DFT results

We ran r²SCAN on LiNbO3-type ZnTiO3 (R3c) and found that its cell volume V (hexagonal axes, Z = 6) is 308.9 Å³ and its volume per atom is 10.30 Å³.
When Pt<sub>2</sub>SSe<sub>7</sub>Ta<sub>2</sub> (#6) is calculated with PBE+D3(BJ), the conventional cell volume is 247.3 Å³, the number of atoms in the cell is 12 and the volume per atom is 20.61 Å³.
When Al<sub>3</sub>IrSi<sub>2</sub>Th<sub>3</sub> (#189) is calculated with r²SCAN, the unit-cell volume is 190.0 Å³ and the number of formula units Z is 1.
We ran r2SCAN+rVV10 on LiN<sub>2</sub>V (#122) and found that its unit-cell volume (Z = 4) is 177.9 Å³.